Simulation summary

We ran r2SCAN with HSE06's edges on WC-type NbN and found that its electron Schottky barrier at the interface with GaN(10$\bar{1}$0) from r2SCAN using HSE06 band edges is 1.15 eV and its p-type Schottky barrier height on GaN(10$\bar{1}$0) (r2SCAN with HSE06 band edges) is 2.05 eV.